When Lu(OH)₂Br [Pnma] is calculated with r²SCAN+rVV10 shifted to the HSE06 gap, the refractive index at long wavelengths is 1.91, the electronic permittivity is 3.65, the refractive index at 589 nm is 1.94, the birefringence at long wavelengths is 0.075, the birefringence at 589 nm is 0.079 and the Abbe number is 44.
We ran r²SCAN+rVV10 shifted to the HSE06 gap on AgAuF₄ [C2/c] and found that its refractive index at long wavelengths is 1.86, its electronic permittivity is 3.45, its refractive index at 589 nm is 1.91, its birefringence at long wavelengths is 0.208, its birefringence at 589 nm is 0.262 and its Abbe number is 18.
When Cs₂BeTe₂ [Ibam] is calculated with r²SCAN+rVV10 shifted to the HSE06 gap, the refractive index at long wavelengths is 2.15, the electronic permittivity is 4.62, the refractive index at 589 nm is 2.27, the birefringence at long wavelengths is 0.097, the birefringence at 589 nm is 0.121 and the Abbe number is 13.
We ran r²SCAN shifted to the HSE06 gap on Ce(CN₂)F [Cmcm] and found that its refractive index at long wavelengths is 1.93, its electronic permittivity is 3.71, its refractive index at 589 nm is 1.96, its birefringence at long wavelengths is 0.340, its birefringence at 589 nm is 0.360 and its Abbe number is 38.
When Mn₂Fe₃Cr(PO₄)₆ [P1] is calculated with r²SCAN+U shifted to the HSE06 gap, the refractive index at long wavelengths is 2.10, the electronic permittivity is 4.41, the refractive index at 589 nm is 2.22, the birefringence at long wavelengths is 0.392, the birefringence at 589 nm is 0.826 and the onset of direct absorption at 1 per μm is 1.17 eV.
When Ra3In2MoO9 [P-3m1] is calculated with r²SCAN shifted to the HSE06 gap, the refractive index at long wavelengths is 2.18, the electronic permittivity is 4.73, the refractive index at 589 nm is 2.26, the birefringence at long wavelengths is 0.006, the birefringence at 589 nm is 0.006 and the Abbe number is 18.
We ran r²SCAN shifted to the HSE06 gap on EuI₃O₉ [P2₁/c] and found that its refractive index at long wavelengths is 2.00, its electronic permittivity is 4.01, its refractive index at 589 nm is 2.09, its birefringence at long wavelengths is 0.119, its birefringence at 589 nm is 0.160 and its onset of direct absorption at 1 per μm is 2.71 eV.
We ran r²SCAN shifted to the HSE06 gap on NaUO₂(AsO₄) [P1̄] and found that its refractive index at long wavelengths is 1.72, its electronic permittivity is 2.95, its refractive index at 589 nm is 1.74, its birefringence at long wavelengths is 0.069, its birefringence at 589 nm is 0.066 and its Abbe number is 40.
When C₁₆H₁₀O₂S [P1̄] is calculated with r²SCAN+rVV10 shifted to the HSE06 gap, the refractive index at long wavelengths is 1.98, the electronic permittivity is 3.91, the refractive index at 589 nm is 2.21, the birefringence at long wavelengths is 0.488, the birefringence at 589 nm is 0.840 and the onset of direct absorption at 1 per μm is 2.42 eV.
We ran r²SCAN+U shifted to the HSE06 gap on BaLaCrO₄ [I4mm] and found that its refractive index at long wavelengths is 2.11, its electronic permittivity is 4.46, its refractive index at 589 nm is 2.16, its birefringence at long wavelengths is 0.061, its birefringence at 589 nm is 0.066 and its Abbe number is 32.
We ran r²SCAN+rVV10 shifted to the HSE06 gap on RbZnScBr₆ [P312] and found that its refractive index at long wavelengths is 1.83, its electronic permittivity is 3.33, its refractive index at 589 nm is 1.87, its birefringence at long wavelengths is 0.035, its birefringence at 589 nm is 0.045 and its Abbe number is 23.
When Li₂NiBr₄ [Cmmm] is calculated with r²SCAN+U shifted to the HSE06 gap, the refractive index at long wavelengths is 1.90, the electronic permittivity is 3.60, the refractive index at 589 nm is 1.95, the birefringence at long wavelengths is 0.036, the birefringence at 589 nm is 0.043 and the Abbe number is 25.
We ran r²SCAN shifted to the HSE06 gap on LiCuMgS₂ [Pccm] and found that its refractive index at long wavelengths is 2.13, its electronic permittivity is 4.52, its refractive index at 589 nm is 2.21, its birefringence at long wavelengths is 0.032, its birefringence at 589 nm is 0.035 and its Abbe number is 18.
We ran r²SCAN shifted to the HSE06 gap on Cu₃B₂P₂O₉(HPO₄)(OH)₂ [Cc] and found that its refractive index at long wavelengths is 1.68, its electronic permittivity is 2.83, its refractive index at 589 nm is 1.70, its birefringence at long wavelengths is 0.110, its birefringence at 589 nm is 0.128 and its Abbe number is 38.
When AgUNbO6 [P-31c] is calculated with r²SCAN shifted to the HSE06 gap, the refractive index at long wavelengths is 2.26, the electronic permittivity is 5.12, the refractive index at 589 nm is 2.38, the birefringence at long wavelengths is 0.262, the birefringence at 589 nm is 0.299 and the Abbe number is 12.
We ran r²SCAN+U shifted to the HSE06 gap on FePdPt₂O₆ [Cmmm] and found that its refractive index at long wavelengths is 2.82, its electronic permittivity is 7.93, its refractive index at 589 nm is 3.16, its birefringence at long wavelengths is 0.115, its birefringence at 589 nm is 0.341 and its onset of direct absorption at 1 per μm is 2.25 eV.
We ran r²SCAN shifted to the HSE06 gap on La₂ZrO₅ [Pnma] and found that its refractive index at long wavelengths is 2.00, its electronic permittivity is 4.01, its refractive index at 589 nm is 2.04, its birefringence at long wavelengths is 0.019, its birefringence at 589 nm is 0.019 and its Abbe number is 38.
We ran r²SCAN+U shifted to the HSE06 gap on MnTaMoO6 [P42nm] and found that its refractive index at long wavelengths is 2.53, its electronic permittivity is 6.42, its refractive index at 589 nm is 3.25, its birefringence at long wavelengths is 0.200, its birefringence at 589 nm is 1.007 and its onset of direct absorption at 1 per μm is 1.90 eV.
We ran r²SCAN shifted to the HSE06 gap on Eu₂H₃I [P3̄m1] and found that its refractive index at long wavelengths is 2.41, its electronic permittivity is 5.79, its refractive index at 589 nm is 2.78, its birefringence at long wavelengths is 0.112, its birefringence at 589 nm is 0.108 and its onset of direct absorption at 1 per μm is 1.76 eV.
We ran r²SCAN shifted to the HSE06 gap on RbSr₂IO₆ [R3̄] and found that its refractive index at long wavelengths is 1.74, its electronic permittivity is 3.03, its refractive index at 589 nm is 1.76, its birefringence at long wavelengths is 0.001, its birefringence at 589 nm is 0.002 and its Abbe number is 49.
We ran r²SCAN shifted to the HSE06 gap + SOC on BiGaV₂O₈ [P3̄m1] and found that its refractive index at long wavelengths is 2.15, its electronic permittivity is 4.62, its refractive index at 589 nm is 2.23, its birefringence at long wavelengths is 0.085, its birefringence at 589 nm is 0.068 and its Abbe number is 18.
We ran r²SCAN shifted to the HSE06 gap on CeY₂PuO₈ [Pmmm] and found that its refractive index at long wavelengths is 2.51, its electronic permittivity is 6.28, its refractive index at 589 nm is 3.03, its birefringence at long wavelengths is 0.179, its birefringence at 589 nm is 0.613 and its onset of direct absorption at 1 per μm is 2.14 eV.
When CsGdCr₂O₈ [P3̄m1] is calculated with r²SCAN shifted to the HSE06 gap, the refractive index at long wavelengths is 1.87, the electronic permittivity is 3.51, the refractive index at 589 nm is 1.94, the birefringence at long wavelengths is 0.024, the birefringence at 589 nm is 0.019 and the Abbe number is 17.
We ran r²SCAN+U shifted to the HSE06 gap on Cs₃TlCo₂F₈ [P3̄m1] and found that its refractive index at long wavelengths is 1.55, its electronic permittivity is 2.42, its refractive index at 589 nm is 1.57, its birefringence at long wavelengths is 0.009, its birefringence at 589 nm is 0.008 and its Abbe number is 45.